Task: estimate the r²SCAN+rVV10 result for KCuZnHfSe₄ (Ama2).
Answer: total spin moment 0.00 μB/formula unit

Q: What does hybrid DFT (HSE06) give for Y7Cu2Te2 (Imm2) (remark: the magnetic order is undecided)?
A: The net magnetic moment is 0.00 μB/formula unit.

Task: estimate the DFT (r2SCAN) result for Ni₂Pd₆B (Pmmm) (remark: the magnetic order is undecided).
Answer: net magnetic moment 0.00 μB per formula unit

Task: estimate the DFT (r2SCAN) result for Zr₄BN₃ (Pm-3m).
Answer: net magnetic moment 0.00 μB/formula unit